At the r²SCAN with spin–orbit coupling level, K6 Mg2 O5 (C2/m, monoclinic) shows a valence-band spin splitting of 0.00 meV, a spin-splitting parameter α of the valence band of 0.00 eV Å, a spin splitting Δ_CB of 0.00 meV and a spin-splitting coefficient α for conduction electrons of 0.00 eV Å.
According to r²SCAN with spin–orbit coupling, C14H10F2N2 (P21/c) has a valence-band spin splitting of 0.00 meV, a spin-splitting parameter α of the valence band of 0.00 eV Å, a spin splitting Δ_CB of 0.00 meV and a spin-splitting coefficient α for conduction electrons of 0.00 eV Å.
According to r²SCAN with spin–orbit coupling, BaSrF4 (I41/amd) has a valence-band spin splitting of 0.00 meV, a spin-splitting parameter α of the valence band of 0.00 eV Å, a spin splitting Δ_CB of 0.00 meV and a spin-splitting coefficient α for conduction electrons of 0.00 eV Å.
At the r²SCAN with spin–orbit coupling level, C18H18N2 (P-1, triclinic) shows a valence-band spin splitting of 0.00 meV, a spin-splitting parameter α of the valence band of 0.00 eV Å, a spin splitting Δ_CB of 0.00 meV and a spin-splitting coefficient α for conduction electrons of 0.00 eV Å.
At the r²SCAN with spin–orbit coupling level, C14H18BrNO3 (P-1, triclinic) shows a valence-band spin splitting of 0.00 meV, a spin-splitting parameter α of the valence band of 0.00 eV Å, a spin splitting Δ_CB of 0.00 meV and a spin-splitting coefficient α for conduction electrons of 0.00 eV Å.
According to r²SCAN with spin–orbit coupling, Rb3Na(SeO3)2 (P-3m1) has a valence-band spin splitting of 0.00 meV, a spin-splitting parameter α of the valence band of 0.00 eV Å, a spin splitting Δ_CB of 0.00 meV and a spin-splitting coefficient α for conduction electrons of 0.00 eV Å.
According to r²SCAN with spin–orbit coupling, Al1 H5 Mg1 (C2221, orthorhombic) has a valence-band spin splitting of 0.00 meV and a spin splitting Δ_CB of 0.00 meV.
According to r²SCAN with spin–orbit coupling, H7 K3 Mg2 (I4/mmm, tetragonal) has a valence-band spin splitting of 0.00 meV, a spin-splitting parameter α of the valence band of 0.00 eV Å, a spin splitting Δ_CB of 0.00 meV and a spin-splitting coefficient α for conduction electrons of 0.00 eV Å.
According to r²SCAN with spin–orbit coupling, Cs2RbBiCl6 (P21/c) has a valence-band spin splitting of 0.00 meV, a spin-splitting parameter α of the valence band of 0.00 eV Å, a spin splitting Δ_CB of 0.00 meV and a spin-splitting coefficient α for conduction electrons of 0.00 eV Å.
At the r²SCAN with spin–orbit coupling level, Bi1 Cu2 Rb4 Sb1 (Amm2, orthorhombic) shows a valence-band spin splitting of 98 meV, a spin-splitting parameter α of the valence band of 0.75 eV Å, a spin splitting Δ_CB of 0.00 meV and a spin-splitting coefficient α for conduction electrons of 0.15 eV Å.
At the r²SCAN with spin–orbit coupling level, CdOH (C2/m) shows a valence-band spin splitting of 0.00 meV, a spin-splitting parameter α of the valence band of 0.00 eV Å, a spin splitting Δ_CB of 0.00 meV and a spin-splitting coefficient α for conduction electrons of 0.00 eV Å.
According to r²SCAN with spin–orbit coupling, RbBi3O4I2 (Amm2) has a valence-band spin splitting of 3 meV, a spin-splitting parameter α of the valence band of 0.09 eV Å, a spin splitting Δ_CB of 310 meV and a spin-splitting coefficient α for conduction electrons of 1.7 eV Å.
At the r²SCAN with spin–orbit coupling level, Al1 F5 Na2 (Cmcm, orthorhombic) shows a valence-band spin splitting of 0.00 meV, a spin-splitting parameter α of the valence band of 0.00 eV Å, a spin splitting Δ_CB of 0.00 meV and a spin-splitting coefficient α for conduction electrons of 0.00 eV Å.
At the r²SCAN with spin–orbit coupling level, thallium bismuth ditelluride (R-3m, rhombohedral) shows a valence-band spin splitting of 0.00 meV, a spin-splitting parameter α of the valence band of 0.00 eV Å, a spin splitting Δ_CB of 0.00 meV and a spin-splitting coefficient α for conduction electrons of 0.00 eV Å.
According to r²SCAN with spin–orbit coupling, Bi1 Cr2 O8 Tl1 (P-3, trigonal) has a valence-band spin splitting of 0.00 meV, a spin-splitting parameter α of the valence band of 0.00 eV Å, a spin splitting Δ_CB of 0.00 meV and a spin-splitting coefficient α for conduction electrons of 0.00 eV Å.
According to r²SCAN with spin–orbit coupling, diamminemagnesium chloride (Imma, orthorhombic) has a valence-band spin splitting of 0.00 meV, a spin-splitting parameter α of the valence band of 0.00 eV Å, a spin splitting Δ_CB of 0.00 meV and a spin-splitting coefficient α for conduction electrons of 0.00 eV Å.